- KInTe$_2$(100) with a ThSe$_2$(001) overlayer: r2SCAN+rVV10 with HSE06 band edges valence offset (film less substrate) 0.27 eV, conduction offset (film less substrate) -0.29 eV
- Tl$_2$W$_3$Te$_7$I$_6$ (P31m): r2SCAN+rVV10 shear modulus 3 GPa, Young's modulus 8 GPa
- SrLa$_2$Ta$_2$N$_6$ (I4/mmm): DFT-r2SCAN mean Bader basin volume (Sr) 16.4 Å³, mean Bader basin volume (La) 19.5 Å³, mean Bader basin volume (Ta) 11.5 Å³, mean Bader basin volume (N) 15.2 Å³
- Pu$_2$NSCl$_2$ (Pmc2$_1$): DFT-HSE06 theoretical least direct gap 1.15 eV
- PtPbBiO$_6$ (P312), under biaxial strain of -1.2% in the (0001) plane: DFT-HSE06 lowest optical phonon at the zone centre (negative if imaginary) 84.90 cm⁻¹
- Zn$_2$SnS$_4$ (I$\bar{4}$2m): ensemble Monte Carlo (on r2SCAN's valleys corrected by HSE06) mean velocity of electrons over their first 50 nm at 20 kV/cm 0.44 10⁷ cm/s, drift velocity of electrons at 20 kV/cm 0.492 10⁷ cm/s
- Ra3Mo2O6N2 (R-3m): DFT-r2SCAN quadrupole coupling size (O) 2.62 MHz, highest NQR line (O) 0.787 MHz, field gradient Vzz (N) -3.10 ×10²¹ V/m², field gradient's asymmetry (N) 0.00, quadrupole coupling size (N) 1.53 MHz, highest NQR line (N) 1.15 MHz
- ZrNb$_2$Al$_5$ (I4/mmm): DFT-r2SCAN shear modulus 75.8 GPa, Young's modulus 190 GPa, Poisson ratio 0.25, density 5.05 g/cm³, hydrostatic bulk modulus 129 GPa, universal anisotropy index 1.4
- Mo5Ir3 (Amm2), (100) surface: DFT-r2SCAN surface energy 2.41 J/m²
- Y$_2$Mo$_4$O$_{15}$ (P2$_1$/c): DFT-r2SCAN electronic permittivity 3.41, ionic permittivity 5.29, refractive index 1.85, birefringence 0.052, reflectance below the gap 0.088, electronic polarisability 35.6 Å³ per formula unit
- ordered ScSe$_{0.5}$S$_{0.5}$ (R3m): DFT-r2SCAN theoretical band gap 0.00 eV
- Sc$_4$BiS$_3$ (I4/mmm): DFT-r2SCAN formation energy -1.65 eV per atom
- YMoC$_2$ (Pnma): DFT-r2SCAN colour CIELAB (L*) 75, colour CIELAB (a*) 3, colour CIELAB (b*) 1, colour CIELAB (C*) 3
- C$_{16}$H$_{19}$BrO$_3$S (P$\bar{1}$): r2SCAN+rVV10 formation energy -0.20 eV per atom
- Y$_{12}$Co$_6$Sn (Im$\bar{3}$): DFT-r2SCAN plasma frequency 0.98 eV, rms Fermi velocity 1.30 ×10⁵ m/s, resistivity times mean free path 74.9 ×10⁻¹⁶ Ω m², spin polarisation of current 36 %
- ordered Mo$_{0.75}$W$_{0.25}$ (Fm$\bar{3}$m): SOGGA (remark: without LO-TO splitting) highest zone-center phonon 233 cm⁻¹
- Y$_2$InAl$_2$ (Cmmm): DFT-r2SCAN mean Bader charge (Y) 1.40 e, mean Bader charge (In) -1.22 e, mean Bader charge (Al) -0.78 e
- AgAsS (Pnma): r2SCAN+rVV10 elongation of the equilibrium shape 1.11, flatness of the equilibrium shape 1.04, share of the equilibrium shape on its main form of face 23 %, mean surface energy of the equilibrium shape 0.504 J/m², formation energy of a 5 nm particle -0.007 eV per atom
- BaRh$_2$Sb$_2$ (P4/nmm): DFT-r2SCAN electrons per atom (filled shells, Sb 5p) 3.5, band centre from the Fermi level (filled shells, Sb 5p) -3.43 eV
- La3Zn3SbSi2O14 (P321): DFT-r2SCAN (remark: has imaginary modes; without LO-TO splitting) highest zone-center phonon 938 cm⁻¹
- Ca$_4$ZrTi$_3$Ge$_4$O$_{20}$ (P$\bar{1}$): DFT-r2SCAN electron mass (at 5° from [1−1−1]) 1.2 m_e, electron mass (at 10° from [11−1]) 2.1 m_e, electron mass (at 20° from [101]) 3.6 m_e
- LiLuNiGe (F-43m): DFT-HSE06 formation energy -0.62 eV per atom
- Co2Ag (P-3m1), (10-10) surface, 9.1 Å film: DFT (LDA) work function 5.12 eV
- Ta3Nb2Ru (Imma): DFT-r2SCAN volume 17.1 Å³ per atom